At the DFT-r2SCAN level, AuCsK₂O₂ [Pnma] (calculated at 300 K) shows a median free path ℓ of the phonons that carry heat of 9.3 nm, a median group velocity v_g of the heat carriers of 1.3 km s⁻¹ and a median relaxation time of heat-carrying phonons of 6.9 ps. According to r²SCAN+rVV10, BaFGeIn [P4/nmm] (calculated at 300 K) has a median free path ℓ of the phonons that carry heat of 25 nm, a median group velocity v_g of the heat carriers of 1.9 km s⁻¹ and a median relaxation time of heat-carrying phonons of 11 ps. According to DFT-r2SCAN, perovskite IrO₃Sr (calculated at 300 K) has a median free path ℓ of the phonons that carry heat of 19 nm, a median group velocity v_g of the heat carriers of 2.6 km s⁻¹ and a median relaxation time of heat-carrying phonons of 6.3 ps. According to r²SCAN+rVV10, AlSiTe₃ [P3̄1m] (calculated at 600 K) has a median free path ℓ of the phonons that carry heat of 26 nm, a median group velocity v_g of the heat carriers of 2.1 km s⁻¹ and a median relaxation time of heat-carrying phonons of 8.8 ps. According to DFT-r2SCAN, monoclinic Gd₂MoO₆ (calculated at 300 K) has a median free path ℓ of the phonons that carry heat of 26 nm, a median group velocity v_g of the heat carriers of 2.5 km s⁻¹ and a median relaxation time of heat-carrying phonons of 8.5 ps. According to DFT-r2SCAN, KZn4SbO7 [P63mc] (at 600 K) has a median free path ℓ of the phonons that carry heat of 19 nm, a median group velocity v_g of the heat carriers of 2.9 km s⁻¹ and a median relaxation time of heat-carrying phonons of 4.7 ps. At the DFT-r2SCAN level, rhombohedral lanthanum gallate [R3̄c] (calculated at 300 K) shows a median free path ℓ of the phonons that carry heat of 2.6 nm, a median group velocity v_g of the heat carriers of 2.7 km s⁻¹ and a median relaxation time of heat-carrying phonons of 1.3 ps. According to DFT-r2SCAN, epsilon-tetramanganese nitride (calculated at 300 K) has a median free path ℓ of the phonons that carry heat of 30 nm, a median group velocity v_g of the heat carriers of 2.6 km s⁻¹ and a median relaxation time of heat-carrying phonons of 16 ps. According to r²SCAN+rVV10, GaOCl (gallium oxychloride) [Pmmn] (calculated at 600 K) has a median free path ℓ of the phonons that carry heat of 24 nm, a median group velocity v_g of the heat carriers of 3.3 km s⁻¹ and a median relaxation time of heat-carrying phonons of 7.9 ps. According to r²SCAN+rVV10, GaLa₃MnSe₇ [P6₃] (calculated at 300 K) has a median free path ℓ of the phonons that carry heat of 34 nm, a median group velocity v_g of the heat carriers of 2.0 km s⁻¹ and a median relaxation time of heat-carrying phonons of 14 ps. According to r²SCAN+rVV10, rhombohedral boron nitride (calculated at 300 K) has a median free path ℓ of the phonons that carry heat of 94 nm, a median group velocity v_g of the heat carriers of 11 km s⁻¹ and a median relaxation time of heat-carrying phonons of 7.1 ps. At the DFT-r2SCAN level, AgAl₄GaS₈ [P4̄2m] (calculated at 600 K) shows a median free path ℓ of the phonons that carry heat of 5.7 nm, a median group velocity v_g of the heat carriers of 2.1 km s⁻¹ and a median relaxation time of heat-carrying phonons of 2.8 ps. At the DFT-r2SCAN level, hexagonal vanadium diboride (calculated at 300 K) shows a median free path ℓ of the phonons that carry heat of 340 nm, a median group velocity v_g of the heat carriers of 6.3 km s⁻¹ and a median relaxation time of heat-carrying phonons of 47 ps. According to DFT-r2SCAN, AgO₆PtSr₂ [P2₁/c] (calculated at 300 K) has a median free path ℓ of the phonons that carry heat of 15 nm, a median group velocity v_g of the heat carriers of 2.3 km s⁻¹ and a median relaxation time of heat-carrying phonons of 5.4 ps. According to DFT-r2SCAN, cubic niobium carbide (calculated at 300 K) has a median free path ℓ of the phonons that carry heat of 260 nm, a median group velocity v_g of the heat carriers of 3.2 km s⁻¹ and a median relaxation time of heat-carrying phonons of 79 ps. At the r²SCAN+U level, BaO₉V₄ [P2/c] (calculated at 300 K) shows a median free path ℓ of the phonons that carry heat of 20 nm, a median group velocity v_g of the heat carriers of 2.6 km s⁻¹ and a median relaxation time of heat-carrying phonons of 9.3 ps.